1. SrCuScS3 [Cmcm], interstitial H: HSE transition level above valence band (+1/-1) 1.52 eV, transition level below conduction band (+1/-1) 0.37 eV
2. Sc4Ag3In2 [C2/m]: r²SCAN field gradient Vzz (In) -8.16 ×10²¹ V/m², field gradient's asymmetry (In) 0.71, quadrupole coupling size (In) 152 MHz, highest NQR line (In) 24.3 MHz
3. Zn8Ga15SbO32 [R-3m]: r2SCANh density 6.24 g/cm³, energy above competing phases 49 meV/atom
4. B1 MnO: r2SCAN+U largest atomic moment 4.25 μB, magnetisation 0.00 T, lead of parallel spins over the best other order -71 meV per magnetic atom; vs observed: ordered moment = 4.58 μB (for Mn)